DFT results

ordered Sc₀.₅Al₀.₅N in Pmc2₁ | DFT-r2SCAN | electron–LO-phonon coupling constant αe 1.83 | e⁻ polaron binding energy 174 meV | electron polaron mass 3.1 m0 | hole Fröhlich coupling constant 1.44 | polaronic binding energy of a hole 136 meV | hole polaron effective mass 1.8 m0
calcium pyroniobate in Cmc2₁ | DFT-r2SCAN | electron–LO-phonon coupling constant αe 4.86 | e⁻ polaron binding energy 347 meV | ⟨ħω_LO⟩ 69 meV
Tb5O4(SeO3)2Cl3 in C2/m | DFT-r2SCAN | electron–LO-phonon coupling constant αe 5.52 | ⟨ħω_LO⟩ 38 meV
Ba₂(C₃O₃N₃)(OCN) in P-1 | DFT-r2SCAN | electron–LO-phonon coupling constant αe 5.72 | hole Fröhlich coupling constant 18.5 | ⟨ħω_LO⟩ 36 meV
indium germanate in Fd-3m | DFT-r2SCAN | electron–LO-phonon coupling constant αe 1.33 | e⁻ polaron binding energy 84 meV | electron polaron mass 0.29 m0 | hole Fröhlich coupling constant 5.46 | polaronic binding energy of a hole 369 meV | ⟨ħω_LO⟩ 62 meV
Zn2Ga2O5 in R3m | DFT-r2SCAN | electron–LO-phonon coupling constant αe 1.15 | e⁻ polaron binding energy 79 meV | electron polaron mass 0.29 m0 | ⟨ħω_LO⟩ 67 meV
Cd4Te3Se in P-43m | r2SCAN+rVV10 and r2SCAN | electron–LO-phonon coupling constant αe 0.306 | e⁻ polaron binding energy 6.7 meV | electron polaron mass 0.094 m0 | hole Fröhlich coupling constant 0.772 | polaronic binding energy of a hole 17 meV | hole polaron effective mass 0.75 m0
Ba₃BPS₇ in Pnma | r2SCAN+rVV10 and r2SCAN | electron–LO-phonon coupling constant αe 3.08 | e⁻ polaron binding energy 72 meV | electron polaron mass 1.7 m0 | ⟨ħω_LO⟩ 22 meV